formula, method, remark, result
Co0.55Fe0.22Ga0.08B0.15 metallic glass, r2SCAN, a learned potential made the glass, phonon heat capacity C_v(100 K) in the harmonic approximation 0.234 J/g·K; phonon heat capacity C_v(150 K) in the harmonic approximation 0.323 J/g·K; phonon heat capacity C_v(200 K) in the harmonic approximation 0.374 J/g·K; phonon heat capacity C_v(250 K) in the harmonic approximation 0.404 J/g·K; phonon heat capacity C_v(300 K) in the harmonic approximation 0.424 J/g·K; phonon heat capacity C_v(400 K) in the harmonic approximation 0.446 J/g·K
amorphous As35In17Se48, r2SCAN+rVV10, a learned potential made the glass, phonon heat capacity C_v(100 K) in the harmonic approximation 0.213 J/g·K; phonon heat capacity C_v(150 K) in the harmonic approximation 0.252 J/g·K; phonon heat capacity C_v(200 K) in the harmonic approximation 0.270 J/g·K; phonon heat capacity C_v(250 K) in the harmonic approximation 0.279 J/g·K; phonon heat capacity C_v(300 K) in the harmonic approximation 0.285 J/g·K; phonon heat capacity C_v(400 K) in the harmonic approximation 0.291 J/g·K
a-Ge0.84Al0.16O1.92, r2SCAN+rVV10, a learned potential made the glass, phonon heat capacity C_v(500 K) in the harmonic approximation 0.646 J/g·K; phonon heat capacity C_v(600 K) in the harmonic approximation 0.676 J/g·K
a-Ge0.44As0.06Sb0.2Te0.3, r2SCAN+rVV10, a learned potential made the glass, phonon heat capacity C_v(100 K) in the harmonic approximation 0.188 J/g·K; phonon heat capacity C_v(150 K) in the harmonic approximation 0.218 J/g·K; phonon heat capacity C_v(200 K) in the harmonic approximation 0.231 J/g·K; phonon heat capacity C_v(250 K) in the harmonic approximation 0.238 J/g·K; phonon heat capacity C_v(300 K) in the harmonic approximation 0.242 J/g·K; phonon heat capacity C_v(400 K) in the harmonic approximation 0.246 J/g·K
amorphous Sb9As7Se84, r2SCAN+rVV10, a learned potential made the glass, phonon heat capacity C_v(100 K) in the harmonic approximation 0.222 J/g·K; phonon heat capacity C_v(150 K) in the harmonic approximation 0.258 J/g·K; phonon heat capacity C_v(200 K) in the harmonic approximation 0.275 J/g·K; phonon heat capacity C_v(250 K) in the harmonic approximation 0.284 J/g·K; phonon heat capacity C_v(300 K) in the harmonic approximation 0.289 J/g·K; phonon heat capacity C_v(400 K) in the harmonic approximation 0.295 J/g·K
Co0.86Zr0.14 metallic glass, r2SCAN, a learned potential made the glass; some cells are partly ordered, phonon heat capacity C_v(100 K) in the harmonic approximation 0.230 J/g·K; phonon heat capacity C_v(150 K) in the harmonic approximation 0.302 J/g·K; phonon heat capacity C_v(200 K) in the harmonic approximation 0.337 J/g·K; phonon heat capacity C_v(250 K) in the harmonic approximation 0.355 J/g·K; phonon heat capacity C_v(300 K) in the harmonic approximation 0.366 J/g·K; phonon heat capacity C_v(400 K) in the harmonic approximation 0.377 J/g·K
amorphous silicon oxynitride (N/(N+O) = 0.87), r2SCAN+rVV10, a learned potential made the glass, phonon heat capacity C_v(500 K) in the harmonic approximation 0.955 J/g·K; phonon heat capacity C_v(600 K) in the harmonic approximation 1.03 J/g·K
a-In0.69Sn0.19W0.07Mg0.05O1.68, r2SCAN+rVV10, a learned potential made the glass, phonon heat capacity C_v(500 K) in the harmonic approximation 0.422 J/g·K; phonon heat capacity C_v(600 K) in the harmonic approximation 0.435 J/g·K
"amorphous aluminum yttrium boron oxynitride (Y/(Al+Y+B) = 0.16, B/(Al+Y+B) = 0.1, N/(N+O) = 0.49)", r2SCAN+rVV10, a learned potential made the glass, phonon heat capacity C_v(100 K) in the harmonic approximation 0.202 J/g·K; phonon heat capacity C_v(150 K) in the harmonic approximation 0.346 J/g·K; phonon heat capacity C_v(200 K) in the harmonic approximation 0.474 J/g·K; phonon heat capacity C_v(250 K) in the harmonic approximation 0.580 J/g·K; phonon heat capacity C_v(300 K) in the harmonic approximation 0.663 J/g·K; phonon heat capacity C_v(400 K) in the harmonic approximation 0.780 J/g·K
a-As0.4Te0.17Se0.43, r2SCAN+rVV10, a learned potential made the glass, phonon heat capacity C_v(100 K) in the harmonic approximation 0.211 J/g·K; phonon heat capacity C_v(150 K) in the harmonic approximation 0.247 J/g·K; phonon heat capacity C_v(200 K) in the harmonic approximation 0.264 J/g·K; phonon heat capacity C_v(250 K) in the harmonic approximation 0.273 J/g·K; phonon heat capacity C_v(300 K) in the harmonic approximation 0.279 J/g·K; phonon heat capacity C_v(400 K) in the harmonic approximation 0.284 J/g·K
amorphous In42Sn27Ge18Si13 oxide, r2SCAN+rVV10, a learned potential made the glass, phonon heat capacity C_v(500 K) in the harmonic approximation 0.485 J/g·K; phonon heat capacity C_v(600 K) in the harmonic approximation 0.503 J/g·K
amorphous Hf62Si27Zr11 oxide, r2SCAN+rVV10, a learned potential made the glass, phonon heat capacity C_v(500 K) in the harmonic approximation 0.403 J/g·K; phonon heat capacity C_v(600 K) in the harmonic approximation 0.419 J/g·K
a-InGaOx (In:Ga = 64:36), r2SCAN+rVV10, a learned potential made the glass, phonon heat capacity C_v(100 K) in the harmonic approximation 0.175 J/g·K; phonon heat capacity C_v(150 K) in the harmonic approximation 0.255 J/g·K; phonon heat capacity C_v(200 K) in the harmonic approximation 0.317 J/g·K; phonon heat capacity C_v(250 K) in the harmonic approximation 0.362 J/g·K; phonon heat capacity C_v(300 K) in the harmonic approximation 0.395 J/g·K; phonon heat capacity C_v(400 K) in the harmonic approximation 0.436 J/g·K
"amorphous silicon strontium magnesium oxynitride (Sr/(Si+Sr+Mg) = 0.16, Mg/(Si+Sr+Mg) = 0.05, N/(N+O) = 0.54)", r2SCAN+rVV10, a learned potential made the glass, phonon heat capacity C_v(500 K) in the harmonic approximation 0.821 J/g·K; phonon heat capacity C_v(600 K) in the harmonic approximation 0.873 J/g·K
a-La0.45Te0.55O1.78, r2SCAN+rVV10, a learned potential made the glass, phonon heat capacity C_v(500 K) in the harmonic approximation 0.393 J/g·K; phonon heat capacity C_v(600 K) in the harmonic approximation 0.404 J/g·K
Ca0.68Zr0.2B0.07P0.05 metallic glass, r2SCAN, a learned potential made the glass; the alloy has partly unmixed, phonon heat capacity C_v(500 K) in the harmonic approximation 0.509 J/g·K; phonon heat capacity C_v(600 K) in the harmonic approximation 0.513 J/g·K
"a-Si–B–C (8 at.% Si, 35 at.% B and 57 at.% C, density 2.946 g/cm³)", r2SCAN+rVV10, a learned potential made the glass; the glass is under strong stress, phonon heat capacity C_v(100 K) in the harmonic approximation 0.118 J/g·K; phonon heat capacity C_v(150 K) in the harmonic approximation 0.280 J/g·K; phonon heat capacity C_v(200 K) in the harmonic approximation 0.465 J/g·K; phonon heat capacity C_v(250 K) in the harmonic approximation 0.649 J/g·K; phonon heat capacity C_v(300 K) in the harmonic approximation 0.821 J/g·K; phonon heat capacity C_v(400 K) in the harmonic approximation 1.11 J/g·K
Co0.71Hf0.14B0.15 metallic glass, r2SCAN, a learned potential made the glass, phonon heat capacity C_v(500 K) in the harmonic approximation 0.347 J/g·K; phonon heat capacity C_v(600 K) in the harmonic approximation 0.352 J/g·K
amorphous Si69Al17Ca14 oxide, r2SCAN+rVV10, a learned potential made the glass, phonon heat capacity C_v(500 K) in the harmonic approximation 0.956 J/g·K; phonon heat capacity C_v(600 K) in the harmonic approximation 1.01 J/g·K
a-Si0.58Zn0.33Sr0.09O1.58, r2SCAN+rVV10, a learned potential made the glass, phonon heat capacity C_v(500 K) in the harmonic approximation 0.748 J/g·K; phonon heat capacity C_v(600 K) in the harmonic approximation 0.787 J/g·K
a-Ti0.65Ga0.13La0.12Hf0.1O1.88, r2SCAN+rVV10, a learned potential made the glass, phonon heat capacity C_v(100 K) in the harmonic approximation 0.196 J/g·K; phonon heat capacity C_v(150 K) in the harmonic approximation 0.306 J/g·K; phonon heat capacity C_v(200 K) in the harmonic approximation 0.394 J/g·K; phonon heat capacity C_v(250 K) in the harmonic approximation 0.459 J/g·K; phonon heat capacity C_v(300 K) in the harmonic approximation 0.508 J/g·K; phonon heat capacity C_v(400 K) in the harmonic approximation 0.570 J/g·K
a-Ge0.05Sb0.17Te0.32Se0.46, r2SCAN+rVV10, a learned potential made the glass, phonon heat capacity C_v(500 K) in the harmonic approximation 0.243 J/g·K; phonon heat capacity C_v(600 K) in the harmonic approximation 0.244 J/g·K
"amorphous silicon barium oxynitride (Ba/(Si+Ba) = 0.25, N/(N+O) = 0.51)", r2SCAN+rVV10, a learned potential made the glass, phonon heat capacity C_v(500 K) in the harmonic approximation 0.634 J/g·K; phonon heat capacity C_v(600 K) in the harmonic approximation 0.671 J/g·K
a-Ta0.36Si0.14N0.5, r2SCAN, a learned potential made the glass, phonon heat capacity C_v(500 K) in the harmonic approximation 0.289 J/g·K; phonon heat capacity C_v(600 K) in the harmonic approximation 0.299 J/g·K